First-principles data

HSE12 run on SnAl₃ [Pm3̄m] finished: theoretical energy gap = 0.00 eV
HSE06 run on Dy₂PmTl₃Se₆ [C2/m] (remark: 4f levels left out) finished: theoretical energy gap = 1.70 eV
HSE06 run on Mn₂CaRb₃F₉ [P3̄m1] finished: theoretical energy gap = 5.50 eV
HSE06 run on K2IF5 [P-1] finished: theoretical energy gap = 4.52 eV
r2SCAN run on Pt₂PdLaSi₂ [P3̄m1] finished: theoretical energy gap = 0.00 eV
DD-RSH-CAM with spin-orbit coupling run on ordered CdSe₀.₂₅S₀.₇₅ [P4̄3m] finished: theoretical energy gap = 2.41 eV
PBEsol run on HgMnSeTe [P3m1] (remark: not the ground state) finished: theoretical energy gap = 0.00 eV
HSE12 run on C₁₀H₂I₂O₂S₂ [P2₁/c], pressurized to 1.5 GPa finished: theoretical energy gap = 1.59 eV
DD-r²SCANH with spin-orbit coupling run on Cs2Rb2PdTe2Cl2 [Cmcm] finished: theoretical energy gap = 1.52 eV
HSE06 run on MnBaAsF [P4/nmm] finished: theoretical energy gap = 1.87 eV
HSE06 run on ZnSn(Sb₁₋ₓPₓ)₂ (x = 0.25) [I4̄2d], random mixed crystal finished: theoretical energy gap = 0.52 eV
r2SCAN run on TaPt2 [I4/mmm] finished: theoretical energy gap = 0.00 eV